Ti₄WC₅ (R3̄m, no. 166) by DFT (r2SCAN) -> volume of the unit cell (hexagonal axes, Z = 3) 304.8 Å³
Ba3SrMn4O12 (P-3m1) by DFT (PBE) (remark: not the ground state) -> volume of the unit cell (20 atoms) 259.3 Å³
KTi₉Nb₃Al₂Sn₂Bi₂ (C2/m, no. 12) by DFT (r2SCAN) -> volume of the unit cell 1550 Å³, number of atoms in the cell 76
2H-SnS₂ by PBE+D3(BJ) -> volume of the unit cell (3 atoms) 67.39 Å³, volume per atom 22.46 Å³
In₂Al₂P₃As (R3m, no. 160) by DFT (PBEsol) -> volume of the unit cell (hexagonal axes) 562.7 Å³, number of formula units Z 3
Ga₂SeTeS (Cc, no. 9) by DFT (PBEsol) -> volume of the unit cell 507.9 Å³, number of formula units Z 4, volume per atom 25.39 Å³
URh6Si4 (P-6m2) by DFT (r2SCAN) -> volume of the unit cell 159.1 Å³, number of atoms in the cell 11
Hf₂TiSiO₈ (I4̄m2, no. 119) by DFT (r2SCAN) -> volume of the unit cell (Z = 2) 275.1 Å³